Crystal; Space group; Case; Functional; Lowest two-atom swap energy from a machine-learned potential (MLIP-relaxed cells, no DFT relaxation) [eV]; ΔE of the lowest-energy other atomic arrangement vs. the reference crystal by machine-learning force field (minimal cells, or any cell if clearly more stable than the reference, MLFF-relaxed and not DFT-relaxed) [meV atom⁻¹]
antiperovskite Sc3InN; Pm-3m; pair: In Sc; a learned potential; 5.29; 668